BaPd4Si2 (P42/mnm)
functional: DFT-r2SCAN
small-sphere absorption in water over the 400–700 nm range: 21 μm²/μm³
small-sphere absorption in water over the 700–1350 nm range: 5.9 μm²/μm³

α-Al2O3, O vacancy paired with C at the Al position
functional: DFT-HSE06
remark: C_Al–v_O(-1) can rearrange into a lower defect; C_Al–v_O can rearrange into a lower defect
binding energy Eb (C_Al^- + V_O^0 → (C_Al–V_O)^-, energy released on pairing): 2.51 eV

AgNbS2 (P63/mmc)
functional: DFT-HSE06
calculated lowest direct bandgap: 0.99 eV
calculated E_gap with SO coupling: 0.00 eV

SrCoN (P42/mmc, No. 131)
functional: DFT-r2SCAN
shear modulus μ: 51 GPa
Young modulus: 131 GPa

GaSbF6 (C2/m, No. 12)
functional: r2SCAN shifted to the HSE06 gap
lowest photon energy with direct absorption coefficient α_dir ≥ 1 μm⁻¹: 5.53 eV
calculated absorption onset energy minus bandgap: 0.52 eV
lowest photon energy with direct absorption coefficient α_dir ≥ 10 μm⁻¹: 5.59 eV
direct-transition absorption coefficient α(589 nm): 0.00 per μm
ideal solar cell efficiency η (thickness L = 0.5 μm, direct absorption): 0.0 %

WC (10-11) grown on Ga2Se3 (010)
functional: r2SCAN+rVV10
remark: this method failed a lab check: work of separation
work of interfacial separation: 1.99 J/m2

BaIr2Si2 (Fddd, No. 70)
functional: DFT-r2SCAN
average partial charge on barium by Bader partitioning: 1.33 e
average partial charge on iridium by Bader partitioning: -1.77 e
average partial charge on silicon by Bader partitioning: 1.11 e

CaLaIrZn (Amm2, No. 38)
functional: DFT-r2SCAN
shear modulus μ: 25.8 GPa
Young modulus: 67.7 GPa
ν: 0.31
density: 7.37 g/cc
bulk modulus (K): 59.2 GPa
elastic anisotropy index Aᵁ: 0.12